Computed values

| Compound | Symmetry | Theory | Remark | Result |
|---|---|---|---|---|
| IrSnZr | P-62c | MACE-MPA-0 (a learned potential that was trained on PBE), at its own relaxed structure and not DFT's | - | volume of the conventional unit cell 349.9 Å³; number of atoms in the cell 18; volume per atom 19.44 Å³ |
| Hf3MgN4 | I4/mmm | MACE-MPA-0 (machine-learned potential) | - | volume of the conventional unit cell 180.4 Å³; number of atoms in the cell 16; volume per atom 11.28 Å³ |
| Se2TlV2 | I4/mmm | DFT-PBEsol | - | volume of the conventional unit cell (10 atoms) 200.1 Å³; volume per atom 20.01 Å³ |
| Bi2K2Pd | Cmmm | r²SCAN+rVV10 | - | volume of the conventional unit cell 325.0 Å³; number of formula units Z 2 |
| BrClN2Ti2 | Pmm2 | PBE+D3(BJ) | - | volume of the conventional unit cell 103.9 Å³; number of formula units Z 1; volume per atom 17.31 Å³ |
| SrGeB2O6 | P1 | DFT-PBE | - | volume of the conventional unit cell (10 atoms) 111.4 Å³; volume per atom 11.14 Å³ |
| cubic ZrO2 | Fm-3m | WC | - | volume of the conventional unit cell 131.0 Å³; number of atoms in the cell 12; volume per atom 10.91 Å³ |
| AsBaCa2P | P4mm | SCAN | - | volume of the conventional unit cell 181.2 Å³; number of formula units Z 1 |
| Ga4S2SeTe | Fmm2 | MACE-MPA-0 (machine-learned potential) | - | volume of the conventional unit cell 809.1 Å³; number of formula units Z 4; volume per atom 25.28 Å³ |
| yttrium aluminum monoclinic (Y4Al2O9) | P21/c | DFT (LDA) | - | volume of the conventional unit cell 779.2 Å³; number of atoms in the cell 60; volume per atom 12.99 Å³ |
| C14H4Cl6N4 | P-1 | rVV10 | - | volume of the conventional unit cell 376.7 Å³; number of atoms in the cell 28; volume per atom 13.45 Å³ |
| Mn3Mo2Si | P63/mmc | DFT (r2SCAN) | - | volume of the conventional unit cell (Z = 2) 155.5 Å³ |
| ZrTiWS7 | P-1 | r²SCAN+rVV10 | - | volume of the conventional unit cell 1614 Å³; number of atoms in the cell 80 |
| C2HfN2Ti5 | C2 | GFN1-xTB (tight binding) | - | volume of the conventional unit cell 234.4 Å³; number of atoms in the cell 20; volume per atom 11.72 Å³ |
| C30H20 | P-1 | rVV10 | - | volume of the conventional unit cell 964.2 Å³; number of formula units Z 2 |
| Al3GaS2SeTe | Pm | DFT-PBEsol | doubtful | volume of the conventional unit cell 206.2 Å³; number of formula units Z 1; volume per atom 25.77 Å³ |
| ordered RuGe0.5Si0.5 | P4/mmm | DFT (r2SCAN) | - | volume of the conventional unit cell 52.02 Å³; number of atoms in the cell 4 |
| ClF2Mo | Imma | DFT (r2SCAN) | - | volume of the conventional unit cell 264.2 Å³; number of formula units Z 4; volume per atom 16.51 Å³ |
| AlC4Hf2Nb | Pmmm | DFT (r2SCAN) | - | volume of the conventional unit cell 92.83 Å³; number of atoms in the cell 8; volume per atom 11.60 Å³ |
| AlN | R-3 | DFT (r2SCAN) | - | volume of the conventional unit cell (hexagonal axes) 426.2 Å³; number of formula units Z 18; volume per atom 11.84 Å³ |
| CdHgS2 | P3m1 | PET-OMat-S (machine-learned potential) | - | volume of the conventional unit cell 106.4 Å³; number of formula units Z 1; volume per atom 26.59 Å³ |
| Al4NbPt2W2 | C222 | DFT-PBEsol | - | volume of the conventional unit cell 276.7 Å³; number of atoms in the cell 18 |
| fcc titanium | - | PET-MAD-S 1.6 (machine-learned potential) | - | volume of the conventional unit cell 70.92 Å³; number of atoms in the cell 4 |
| C3MoTa2V | R3m | hybrid DFT (HSE06) | - | volume of the conventional unit cell (hexagonal axes) 236.3 Å³; number of atoms in the cell 21 |
| FeB-type titanium monoboride | - | DFT (r2SCAN) | - | volume of the conventional unit cell 84.72 Å³; number of formula units Z 4 |
| luzonite Al0.25Ga0.75As | - | DFT-PBE | - | volume of the conventional unit cell 189.6 Å³; number of atoms in the cell 8; volume per atom 23.69 Å³ |
| iron oxyfluoride (FeOF) | C2 | r²SCAN+U | - | volume of the conventional unit cell 295.0 Å³; number of atoms in the cell 24 |
| AsInTe3 | P21/m | r²SCANh | - | volume of the conventional unit cell (Z = 2) 310.9 Å³; volume per atom 31.09 Å³ |
| CrH6La | R-3m | r²SCAN+rVV10 | not the ground state | volume of the conventional unit cell (hexagonal axes) 226.8 Å³; number of formula units Z 3 |
| magnesium thiogallate (MgGa2S4) | I-4 | DFT (r2SCAN) | - | volume of the conventional unit cell 311.4 Å³; number of formula units Z 2 |
| CdF6He2Ti | Fm-3m | DFT-PBEsol | - | volume of the conventional unit cell (Z = 4) 548.3 Å³ |
| H6LiMnTi | F-43m | DFT-PBEsol | - | volume of the conventional unit cell 218.9 Å³; number of atoms in the cell 36 |